First-principles data

[PET-MAD, anharmonic (SCPH), static frequency at 300 K, on a structure that the potential relaxed and DFT didn't] galena (lead monosulfide), temperature: 300: static ω(Γ) of the lowest optical branch at room temperature (SCPH, MLIP) = 82 cm⁻¹
[PET-OMAD, anharmonic (SCPH), static frequency at 300 K (on a structure that the potential relaxed and DFT didn't)] KCdF3 (potassium cadmium trifluoride) [R-3c], temperature: 300: static ω(Γ) of the lowest optical branch at room temperature (SCPH, MLIP) = 29 cm⁻¹
[PET-OMat, anharmonic (SCPH), static frequency at 300 K, on a structure that the potential relaxed and DFT didn't] La2MgZrO6 [P21/c], temperature: 300: static ω(Γ) of the lowest optical branch at room temperature (SCPH, MLIP) = 82 cm⁻¹
[PET-OMAD, anharmonic (SCPH), static frequency at 300 K, on a structure that the potential relaxed and DFT didn't] CsRbSn2I6 [Fm-3m], temperature: 300: static ω(Γ) of the lowest optical branch at room temperature (SCPH, MLIP) = -14 cm⁻¹
[PET-OMAD, anharmonic (SCPH), static frequency at 300 K, on a structure that the potential relaxed and DFT didn't] K2PdTe2 [Immm], temperature: 300: static ω(Γ) of the lowest optical branch at room temperature (SCPH, MLIP) = 48 cm⁻¹
[PET-OMAD, anharmonic (SCPH), static frequency at 300 K, on a structure that the potential relaxed and DFT didn't] half-Heusler ZrPdSn, temperature: 300: static ω(Γ) of the lowest optical branch at room temperature (SCPH, MLIP) = 171 cm⁻¹
[PET-OMAD, anharmonic (SCPH), static frequency at 300 K (on a structure that the potential relaxed and DFT didn't)] Zr2AuH2 [I4/mmm], temperature: 300: static ω(Γ) of the lowest optical branch at room temperature (SCPH, MLIP) = 101 cm⁻¹
[PET-OMat, anharmonic (SCPH), static frequency at 300 K, on a structure that the potential relaxed and DFT didn't] Ca2PtTe [R-3m], temperature: 300: static ω(Γ) of the lowest optical branch at room temperature (SCPH, MLIP) = 66 cm⁻¹